First-principles data

Within r²SCAN+rVV10, monoclinic ReO₃Cl (P2₁/c, monoclinic) is found to have a 5d-projected electron count per Re site in the occupied bands of 4.0, a band center ε_5d − E_VBM of occupied Re states of -4.03 eV, a 2p-projected electron count per O site in the occupied bands of 4.6, a band center ε_2p − E_VBM of occupied O states of -2.02 eV, a 3p-projected electron count per Cl site in the occupied bands of 5.2 and a band center ε_3p − E_VBM of occupied Cl states of -1.61 eV.
Within r²SCAN, orthorhombic Sc₄C₂Sb (Cmcm, orthorhombic) is found to have a 3d-projected electron count per Sc site in the occupied bands of 1.8, a 2p-projected electron count per C site in the occupied bands of 3.5, an EF-referenced center of mass of the occupied C 2p partial DOS of -2.03 eV, a 5s-projected electron count per Sb site in the occupied bands of 1.6, an EF-referenced center of mass of the occupied Sb 5s partial DOS of -9.95 eV and a 5p-projected electron count per Sb site in the occupied bands of 4.0.
rhombohedral Pb₈Zn(BO₃)₆ (R3̄, rhombohedral) was studied in r²SCAN, where its 2p-projected electron count per B site in the occupied bands equals 1.0, its band center ε_2p − E_VBM of occupied B states equals -4.61 eV, its 2p-projected electron count per O site in the occupied bands equals 4.9 and its band center ε_2p − E_VBM of occupied O states equals -3.00 eV.
Within r²SCAN+U, monoclinic CuCrW₂O₈ (C2/c, monoclinic) is found to have a 2p-projected electron count per O site in the occupied bands of 4.9 and a band center ε_2p − E_VBM of occupied O states of -5.29 eV.
Within r²SCAN, ScZnGaSi (Pmmm) is found to have a 4p-projected electron count per Ga site in the occupied bands of 2.5, an EF-referenced center of mass of the occupied Ga 4p partial DOS of -4.03 eV, a 3p-projected electron count per Si site in the occupied bands of 3.0 and an EF-referenced center of mass of the occupied Si 3p partial DOS of -3.71 eV.
tetragonal SrPt₂GaGe (P4/nmm, tetragonal) was studied in r²SCAN, where its 4s-projected electron count per Ge site in the occupied bands equals 1.5, its EF-referenced center of mass of the occupied Ge 4s partial DOS equals -9.22 eV, its 4p-projected electron count per Ge site in the occupied bands equals 3.0 and its EF-referenced center of mass of the occupied Ge 4p partial DOS equals -3.89 eV.
rhombohedral CsBiZn₂Br₈ (R3̄, rhombohedral) was studied in r²SCAN+rVV10, where its 5p-projected electron count per Cs site in the occupied bands equals 6.0, its band center ε_5p − E_VBM of occupied Cs states equals -6.72 eV, its 6s-projected electron count per Bi site in the occupied bands equals 2.0, its band center ε_6s − E_VBM of occupied Bi states equals -9.88 eV, its 6p-projected electron count per Bi site in the occupied bands equals 2.0 and its 3d-projected electron count per Zn site in the occupied bands equals 10.
Within r²SCAN+U, tetragonal CaZn₂MnF₈ (I4̄, tetragonal) is found to have a 3d-projected electron count per Zn site in the occupied bands of 9.9, a band center ε_3d − E_VBM of occupied Zn states of -3.89 eV, a 3d-projected electron count per Mn site in the occupied bands of 5.1, a band center ε_3d − E_VBM of occupied Mn states of -1.04 eV, a 2p-projected electron count per F site in the occupied bands of 5.8 and a band center ε_2p − E_VBM of occupied F states of -3.40 eV.
Within r²SCAN, orthorhombic NiPt₃ (Cmmm, orthorhombic) is found to have a 3d-projected electron count per Ni site in the occupied bands of 8.7, an EF-referenced center of mass of the occupied Ni 3d partial DOS of -2.28 eV, a 5d-projected electron count per Pt site in the occupied bands of 9.0 and an EF-referenced center of mass of the occupied Pt 5d partial DOS of -3.62 eV.
tetragonal Sr₂In₇Ge (P4̄m2, tetragonal) was studied in r²SCAN, where its 5s-projected electron count per In site in the occupied bands equals 1.1, its EF-referenced center of mass of the occupied In 5s partial DOS equals -5.93 eV, its 5p-projected electron count per In site in the occupied bands equals 2.3, its EF-referenced center of mass of the occupied In 5p partial DOS equals -3.12 eV, its 4s-projected electron count per Ge site in the occupied bands equals 1.6 and its EF-referenced center of mass of the occupied Ge 4s partial DOS equals -7.95 eV.
monoclinic Ca₄CeN₄ (C2/m, monoclinic) was studied in r²SCAN, where its 5d-projected electron count per Ce site in the occupied bands equals 1.9, its band center ε_5d − E_VBM of occupied Ce states equals -1.68 eV, its 4f-projected electron count per Ce site in the occupied bands equals 0.9, its band center ε_4f − E_VBM of occupied Ce states equals -0.58 eV, its 2p-projected electron count per N site in the occupied bands equals 4.5 and its band center ε_2p − E_VBM of occupied N states equals -0.96 eV.
Within r²SCAN, monoclinic La₂V₂N₅ (C2/m, monoclinic) is found to have a 5d-projected electron count per La site in the occupied bands of 1.3, an EF-referenced center of mass of the occupied La 5d partial DOS of -3.99 eV, a 4f-projected electron count per La site in the occupied bands of 0.2, an EF-referenced center of mass of the occupied La 4f partial DOS of -2.88 eV, a 3d-projected electron count per V site in the occupied bands of 3.2 and an EF-referenced center of mass of the occupied V 3d partial DOS of -4.26 eV.
Within r²SCAN+U, LaCeO2Cl2 (P4mm) is found to have a 4f-projected electron count per Ce site in the occupied bands of 1.2, a band center ε_4f − E_VBM of occupied Ce states of -0.40 eV, a 2p-projected electron count per O site in the occupied bands of 4.7, a band center ε_2p − E_VBM of occupied O states of -3.79 eV, a 3p-projected electron count per Cl site in the occupied bands of 5.4 and a band center ε_3p − E_VBM of occupied Cl states of -4.49 eV.
monoclinic RbHgBeF₆ (C2, monoclinic) was studied in r²SCAN, where its 4p-projected electron count per Rb site in the occupied bands equals 6.0, its band center ε_4p − E_VBM of occupied Rb states equals -7.08 eV, its 5d-projected electron count per Hg site in the occupied bands equals 9.5, its band center ε_5d − E_VBM of occupied Hg states equals -4.88 eV, its 2p-projected electron count per F site in the occupied bands equals 5.6 and its band center ε_2p − E_VBM of occupied F states equals -2.18 eV.
monoclinic Zr₄CoBi (P2₁/m, monoclinic) was studied in r²SCAN, where its 4d-projected electron count per Zr site in the occupied bands equals 3.1, its EF-referenced center of mass of the occupied Zr 4d partial DOS equals -1.82 eV, its 3d-projected electron count per Co site in the occupied bands equals 7.8, its EF-referenced center of mass of the occupied Co 3d partial DOS equals -2.35 eV, its 6s-projected electron count per Bi site in the occupied bands equals 1.6 and its EF-referenced center of mass of the occupied Bi 6s partial DOS equals -11.63 eV.
Within r²SCAN, tetragonal YCu₄P₂ (P4₂/mnm, tetragonal) is found to have a 4d-projected electron count per Y site in the occupied bands of 2.4, an EF-referenced center of mass of the occupied Y 4d partial DOS of -3.63 eV, a 3d-projected electron count per Cu site in the occupied bands of 9.7, an EF-referenced center of mass of the occupied Cu 3d partial DOS of -3.70 eV, a 3p-projected electron count per P site in the occupied bands of 4.1 and an EF-referenced center of mass of the occupied P 3p partial DOS of -4.65 eV.
monoclinic La₃Rh₂Sn₄ (C2/m, monoclinic) was studied in r²SCAN, where its 5s-projected electron count per Sn site in the occupied bands equals 1.4, its EF-referenced center of mass of the occupied Sn 5s partial DOS equals -7.46 eV, its 5p-projected electron count per Sn site in the occupied bands equals 2.7 and its EF-referenced center of mass of the occupied Sn 5p partial DOS equals -2.37 eV.
tetragonal ThPd₆Pb (P4/mmm, tetragonal) was studied in r²SCAN, where its 6s-projected electron count per Pb site in the occupied bands equals 1.6, its EF-referenced center of mass of the occupied Pb 6s partial DOS equals -8.95 eV, its 6p-projected electron count per Pb site in the occupied bands equals 2.3 and its EF-referenced center of mass of the occupied Pb 6p partial DOS equals -4.07 eV.
Within r²SCAN, tetragonal Pt₅GeSb (P4/mmm, tetragonal) is found to have a 5s-projected electron count per Sb site in the occupied bands of 1.5, an EF-referenced center of mass of the occupied Sb 5s partial DOS of -11.02 eV, a 5p-projected electron count per Sb site in the occupied bands of 3.2 and an EF-referenced center of mass of the occupied Sb 5p partial DOS of -5.05 eV.
tetragonal CaAu₂Zn₉ (I4₁/amd, tetragonal) was studied in r²SCAN, where its 5d-projected electron count per Au site in the occupied bands equals 9.8, its EF-referenced center of mass of the occupied Au 5d partial DOS equals -5.29 eV, its 3d-projected electron count per Zn site in the occupied bands equals 10 and its EF-referenced center of mass of the occupied Zn 3d partial DOS equals -7.59 eV.
Within r²SCAN, tetragonal Ca₂NiCu₄Ga₃ (P4̄m2, tetragonal) is found to have a 3d-projected electron count per Ni site in the occupied bands of 9.0, an EF-referenced center of mass of the occupied Ni 3d partial DOS of -1.31 eV, a 3d-projected electron count per Cu site in the occupied bands of 9.7, an EF-referenced center of mass of the occupied Cu 3d partial DOS of -3.31 eV, a 4s-projected electron count per Ga site in the occupied bands of 1.5 and an EF-referenced center of mass of the occupied Ga 4s partial DOS of -6.50 eV.
Within r²SCAN, CaYPd2 (Fm-3m) is found to have a 4d-projected electron count per Y site in the occupied bands of 2.0, an EF-referenced center of mass of the occupied Y 4d partial DOS of -2.34 eV, a 4d-projected electron count per Pd site in the occupied bands of 9.5 and an EF-referenced center of mass of the occupied Pd 4d partial DOS of -3.18 eV.
Ba2Mg3Ag (R-3m) was studied in r²SCAN, where its 5p-projected electron count per Ba site in the occupied bands equals 6.0, its EF-referenced center of mass of the occupied Ba 5p partial DOS equals -14.20 eV, its 4d-projected electron count per Ag site in the occupied bands equals 9.9 and its EF-referenced center of mass of the occupied Ag 4d partial DOS equals -4.64 eV.
Within r²SCAN, trigonal ordered LiBr₀.₅Cl₀.₅ (P3m1, trigonal) is found to have a 4p-projected electron count per Br site in the occupied bands of 5.7, a band center ε_4p − E_VBM of occupied Br states of -0.88 eV, a 3p-projected electron count per Cl site in the occupied bands of 5.8 and a band center ε_3p − E_VBM of occupied Cl states of -1.62 eV.
Within r²SCAN+rVV10, orthorhombic In₃Se (Imma, orthorhombic) is found to have a 5s-projected electron count per In site in the occupied bands of 1.3, an EF-referenced center of mass of the occupied In 5s partial DOS of -5.00 eV, a 5p-projected electron count per In site in the occupied bands of 1.7, a 4p-projected electron count per Se site in the occupied bands of 4.4 and an EF-referenced center of mass of the occupied Se 4p partial DOS of -3.55 eV.
Within r²SCAN, tetragonal LaYAl (I4mm, tetragonal) is found to have a 3p-projected electron count per Al site in the occupied bands of 2.1 and an EF-referenced center of mass of the occupied Al 3p partial DOS of -1.71 eV.
monoclinic ZnGa₅Al₆ (C2/m, monoclinic) was studied in r²SCAN, where its 3d-projected electron count per Zn site in the occupied bands equals 9.9, its EF-referenced center of mass of the occupied Zn 3d partial DOS equals -7.96 eV, its 4s-projected electron count per Ga site in the occupied bands equals 1.2, its EF-referenced center of mass of the occupied Ga 4s partial DOS equals -5.68 eV, its 4p-projected electron count per Ga site in the occupied bands equals 2.1 and its EF-referenced center of mass of the occupied Ga 4p partial DOS equals -4.54 eV.
monoclinic CsTl₃F₆ (P2₁/c, monoclinic) was studied in r²SCAN, where its 2p-projected electron count per F site in the occupied bands equals 5.6 and its band center ε_2p − E_VBM of occupied F states equals -2.46 eV.
orthorhombic Y₄PtTe₃ (Cmmm, orthorhombic) was studied in r²SCAN+rVV10, where its 5p-projected electron count per Te site in the occupied bands equals 4.6 and its EF-referenced center of mass of the occupied Te 5p partial DOS equals -3.99 eV.
cubic Cu₂TiGa (F4̄3m, cubic) was studied in r²SCAN, where its 4p-projected electron count per Ga site in the occupied bands equals 2.8 and its EF-referenced center of mass of the occupied Ga 4p partial DOS equals -3.59 eV.
Within r²SCAN+rVV10, C5H4CuNS (C2/c) is found to have a 2p-projected electron count per N site in the occupied bands of 3.3, a band center ε_2p − E_VBM of occupied N states of -5.75 eV, a 1s-projected electron count per H site in the occupied bands of 0.6, a band center ε_1s − E_VBM of occupied H states of -7.29 eV, a 3d-projected electron count per Cu site in the occupied bands of 9.7 and a band center ε_3d − E_VBM of occupied Cu states of -1.77 eV.
Within r²SCAN, hexagonal Hf₂Al (P6₃/mmc, hexagonal) is found to have a 5d-projected electron count per Hf site in the occupied bands of 3.1, an EF-referenced center of mass of the occupied Hf 5d partial DOS of -1.67 eV, a 3p-projected electron count per Al site in the occupied bands of 2.4 and an EF-referenced center of mass of the occupied Al 3p partial DOS of -2.39 eV.